{"compound": "Ag3TaS4", "space_group": "P-43m", "system": "P on S's site, in the growth that favours it most", "method": "r2SCAN+rVV10 with HSE06 band edges", "ΔH_f (E_F = E_VBM + E_g/2) [eV]": 2.24}
{"compound": "CaIrP", "space_group": "P213", "system": "(001) slab, 9.2 Å film", "method": "DFT-r2SCAN", "mean nearest-neighbour (NN) spacing [Å]": 2.463, "film thickness t from the outermost nuclear positions [Å]": 8.271, "smallest interatomic separation [Å]": 2.204}
{"compound": "BCGe2Nb4", "space_group": "P312", "method": "DFT-r2SCAN", "ρ [g cm⁻³]": 7.682, "mean nearest-neighbour (NN) spacing [Å]": 2.345, "unit cell dimension a [Å]": 5.672, "c [Å]": 12.56, "average distance from the Ge site to its 12 nearest neighbors [Å]": 2.991}
{"compound": "S", "space_group": "P3221", "method": "rVV10", "remark": "doubtful: it relaxed to a cell whose proportions differ from the given one's by over 8%", "lowest zone-center optical phonon frequency (negative if imaginary) [cm⁻¹]": 17.35}